Computed values

At the HSE06+D3(BJ) level, tetragonal V2Se (P4/nmm) shows a unit cell volume (6 atoms) of 84.90 Å³.

According to DFT (PBEsol), monoclinic CdMgSr4P2As2 (Pm) has a conventional cell volume of 273.9 Å³, a number of formula units Z of 1 and a volume per atom of 27.39 Å³.